When monoclinic Hg4SSe3 in Pm, no. 6 is calculated with GGA-PBEsol, the unit cell volume is 225.0 Å³ and the number of formula units Z is 1.
We ran MACE-MPA-0 (machine-learned potential) on orthorhombic HfSn2GeO8 in Pmmm, no. 47 and found that its unit cell volume is 143.7 Å³, its number of formula units Z is 1 and its volume per atom is 11.97 Å³.
When rock salt ZrN is calculated with MS2, the unit cell volume (Z = 4) is 95.79 Å³ and the volume per atom is 11.97 Å³.
We ran GGA-PBEsol on cubic Co in Fm-3m, no. 225 and found that its unit cell volume (4 atoms) is 41.47 Å³.
We ran HSE on scheelite-type YAsO4 and found that its unit cell volume (24 atoms) is 279.4 Å³ and its volume per atom is 11.64 Å³.
We ran GGA-PBE on Ti2CoCuSn2 in P3m1 and found that its unit cell volume (6 atoms) is 104.9 Å³.
When SrCaMgGa7 in P-4m2 is calculated with GGA-PBEsol, the unit cell volume (Z = 2) is 416.0 Å³.
We ran GGA-PBEsol on rhombohedral NaRhCl6 in R-3, no. 148 and found that its unit cell volume (hexagonal axes) is 539.7 Å³ and its number of formula units Z is 3.
We ran GGA-PBEsol on tetragonal W2Ir4CuNi in P4/nmm, no. 129 and found that its unit cell volume is 219.4 Å³ and its number of formula units Z is 2.
We ran PET-OMat-S (machine-learned potential) on AgPd5AlGa in I4mm and found that its unit cell volume (Z = 2) is 244.2 Å³.
When KInSiGeO6 in C2 is calculated with GGA-PBEsol, the unit cell volume (40 atoms) is 515.7 Å³.
When CdMnTe2 in I-42d is calculated with GGA-PBE (remark: not the ground state), the unit cell volume (16 atoms) is 538.7 Å³.
When orthorhombic CaLi2 in Imma, no. 74 is calculated with PET-OMat-S (machine-learned potential), the unit cell volume is 333.3 Å³, the number of formula units Z is 4 and the volume per atom is 27.77 Å³.
We ran vdW-DF-cx on orthorhombic W2TiVS8 in Pmm2, no. 25 and found that its unit cell volume (12 atoms) is 212.0 Å³.
We ran GGA-PBEsol on hcp Ag in P63/mmc, no. 194 and found that its unit cell volume (2 atoms) is 33.41 Å³ and its volume per atom is 16.71 Å³.
We ran r²SCAN-L on tetragonal Ir3Pt5 in P4/mmm, no. 123 and found that its unit cell volume is 122.1 Å³, its number of formula units Z is 1 and its volume per atom is 15.26 Å³.
We ran GGA-PBEsol on monoclinic Cd3SbClI2 in Pm, no. 6 and found that its unit cell volume (Z = 1) is 261.4 Å³ and its volume per atom is 37.34 Å³.
We ran r²SCAN+rVV10 on orthorhombic CuInHfS4 in Imma, no. 74 and found that its unit cell volume (28 atoms) is 568.7 Å³ and its volume per atom is 20.31 Å³.
We ran sX-LDA on rhombohedral CBiO3 in R-3m, no. 166 and found that its unit cell volume (hexagonal axes) is 387.2 Å³ and its number of atoms in the cell is 30.
We ran r²SCAN on Mn3Ni4Sn in I4/mmm and found that its unit cell volume (16 atoms) is 209.8 Å³.
When cubic NiMn2S4 in Fd-3m, no. 227 is calculated with GGA-PBEsol, the unit cell volume is 833.6 Å³ and the number of formula units Z is 8.
When orthorhombic ordered In0.5Ga0.5As in Pmn21, no. 31 is calculated with GGA-PBEsol, the unit cell volume (8 atoms) is 202.5 Å³.
We ran GGA-PBEsol on tetragonal MoAg4 in I4/mmm, no. 139 and found that its unit cell volume (Z = 2) is 161.8 Å³ and its volume per atom is 16.18 Å³.
We ran r²SCAN on TiRuB3 in R-3m and found that its unit cell volume (hexagonal axes) is 274.2 Å³ and its number of formula units Z is 6.